Q: What does DFT-r2SCAN give for Na2TiOS2 [P2_1/c] (for T = 300 K)?
A: The median mean free path Λ of thermal energy carriers is 12 nm, the median velocity of the phonons responsible for heat conduction is 2.5 km s⁻¹ and the median lifetime of heat-carrying phonons is 4.7 ps.

Q: What does DFT-r2SCAN give for lithium ytterbium polyphosphate [C2/c] (for T = 300 K)?
A: The median mean free path Λ of thermal energy carriers is 17 nm, the median velocity of the phonons responsible for heat conduction is 2.8 km s⁻¹ and the median lifetime of heat-carrying phonons is 6.3 ps.

Task: estimate the DFT-r2SCAN result for Na2CuAs [Cmcm] (for T = 300 K).
Answer: median mean free path Λ of thermal energy carriers 12 nm, median velocity of the phonons responsible for heat conduction 2.2 km s⁻¹ and median lifetime of heat-carrying phonons 5.0 ps

Task: estimate the DFT-r2SCAN result for magnesium orthovanadate [Cmce] (for T = 300 K).
Answer: median mean free path Λ of thermal energy carriers 50 nm, median velocity of the phonons responsible for heat conduction 4.2 km s⁻¹ and median lifetime of heat-carrying phonons 11 ps

Q: What does DFT-r2SCAN give for NaCa2IO6 [P21/c] (at 300 K)?
A: The median mean free path Λ of thermal energy carriers is 21 nm, the median velocity of the phonons responsible for heat conduction is 3.2 km s⁻¹ and the median lifetime of heat-carrying phonons is 5.4 ps.

Q: What does DFT-r2SCAN give for chalcopyrite silver aluminum disulfide [I-42d] (for T = 300 K)?
A: The median mean free path Λ of thermal energy carriers is 7.6 nm, the median velocity of the phonons responsible for heat conduction is 1.6 km s⁻¹ and the median lifetime of heat-carrying phonons is 5.5 ps.

Q: What does DFT-r2SCAN give for double perovskite Sr2YOsO6 (for T = 300 K)?
A: The median mean free path Λ of thermal energy carriers is 27 nm, the median velocity of the phonons responsible for heat conduction is 2.9 km s⁻¹ and the median lifetime of heat-carrying phonons is 9.1 ps.

Q: What does DFT-r2SCAN give for MgSiF6 [R-3] (at 300 K)?
A: The median mean free path Λ of thermal energy carriers is 29 nm, the median velocity of the phonons responsible for heat conduction is 3.2 km s⁻¹ and the median lifetime of heat-carrying phonons is 7.7 ps.

Task: estimate the DFT-r2SCAN result for Tb2O(SeO3)2 [P4_2/ncm] (for T = 600 K).
Answer: median mean free path Λ of thermal energy carriers 11 nm, median velocity of the phonons responsible for heat conduction 2.6 km s⁻¹ and median lifetime of heat-carrying phonons 4.3 ps

Task: estimate the r2SCAN+rVV10 result for K4ZnAs2 [R-3m] (for T = 300 K).
Answer: median mean free path Λ of thermal energy carriers 14 nm, median velocity of the phonons responsible for heat conduction 1.9 km s⁻¹ and median lifetime of heat-carrying phonons 6.8 ps

Task: estimate the DFT-r2SCAN result for HoAsS [Pnma] (for T = 600 K).
Answer: median mean free path Λ of thermal energy carriers 11 nm, median velocity of the phonons responsible for heat conduction 2.2 km s⁻¹ and median lifetime of heat-carrying phonons 5.2 ps

Task: estimate the r2SCAN+U result for Mn3SiO4F2 [Pnma] (at 300 K).
Answer: median mean free path Λ of thermal energy carriers 23 nm, median velocity of the phonons responsible for heat conduction 2.9 km s⁻¹ and median lifetime of heat-carrying phonons 6.7 ps

Task: estimate the DFT-r2SCAN result for Lu2TiO5 [Pnma] (for T = 300 K).
Answer: median mean free path Λ of thermal energy carriers 69 nm, median velocity of the phonons responsible for heat conduction 2.8 km s⁻¹ and median lifetime of heat-carrying phonons 23 ps

Q: What does r2SCAN+rVV10 give for MgSiS3 [P2_1/m] (for T = 600 K)?
A: The median mean free path Λ of thermal energy carriers is 15 nm, the median velocity of the phonons responsible for heat conduction is 3.1 km s⁻¹ and the median lifetime of heat-carrying phonons is 3.9 ps.

Task: estimate the DFT-r2SCAN result for Sr2Bi2O5 [Pnma] (for T = 300 K).
Answer: median mean free path Λ of thermal energy carriers 45 nm, median velocity of the phonons responsible for heat conduction 1.8 km s⁻¹ and median lifetime of heat-carrying phonons 23 ps

Task: estimate the r2SCAN+rVV10 result for Cd2Sn2Sb3P [C2] (for T = 300 K).
Answer: median mean free path Λ of thermal energy carriers 160 nm, median velocity of the phonons responsible for heat conduction 1.9 km s⁻¹ and median lifetime of heat-carrying phonons 69 ps